Calculated properties

formula & symmetry & system & theory & result \\
\hline
Fe$_{4}$ZrP$_{2}$ & No. 136 & (001) surface plane, terminated by Fe4ZrP2 over Fe4ZrP2 & r²SCAN & local moment on the iron atoms nearest the surface 2.77 μB \\
Fe$_{3}$B$_{4}$ & No. 71 & (001) surface plane, terminated by Fe over B & r²SCAN & local moment on the iron atoms nearest the surface 1.93 μB \\
Cs$_2$TaCl$_6$ (111) surface & Fm$\bar{3}$m & Cs termination above 3 Cl & r2SCAN+rVV10 & local moment on the tantalum atoms nearest the surface 0.56 μB \\
CmPt2 & Fd-3m & (100) surface, ending in half a plane of Cm over 2 Pt & r²SCAN & site-projected moment inside the spheres of the Cm atoms nearest the surface 6.74 μB \\
MnRb$_{2}$Te$_{2}$ & No. 72 & (010) surface plane, terminated by Rb over Te & r2SCAN+rVV10 & local moment on the manganese atoms nearest the surface 4.31 μB \\
Ga$_{4}$Co$_{3}$ & No. 166 & (01$\bar{1}$2) surface plane, terminated by half a plane of Co over 2 Ga & r²SCAN & local moment on the cobalt atoms nearest the surface 1.83 μB \\
Al$_{2}$GaCo$_{3}$ & No. 123 & (110) surface plane, terminated by Al2GaCo3 over Al2GaCo3 & r²SCAN & local moment on the cobalt atoms nearest the surface 1.26 μB \\
VGaO$_{3}$ & No. 194 & (0001) surface plane, terminated by half a plane of GaO over O & r2SCAN+U & local moment on the vanadium atoms nearest the surface 1.58 μB \\
Ti$_{3}$Y$_{2}$Si$_{4}$ & No. 14 & (010) surface plane, terminated by YTi over Si & r²SCAN & local moment on the titanium atoms nearest the surface 0.89 μB \\
InCoLa$_{3}$S$_{7}$ & No. 173 & (10$\bar{1}$0) surface plane, terminated by half a plane of Co over S & r²SCAN & local moment on the cobalt atoms nearest the surface 2.17 μB \\
La2MoO5 & I4/m & (101) surface, ending in O over LaO & r2SCAN+U & local moment on the molybdenum atoms nearest the surface 0.00 μB \\
Cr$_{2}$MgO$_{4}$ & No. 63 & (130) surface plane, terminated by O over Mg & r2SCAN+U & local moment on the chromium atoms nearest the surface 2.37 μB \\